With r²SCAN+U, we obtain for MgFe2F6 (Pnnm) a mean Bader basin volume (Mg) of 4.5 Å³, a mean Bader basin volume (Fe) of 9.9 Å³ and a mean Bader basin volume (F) of 14.7 Å³.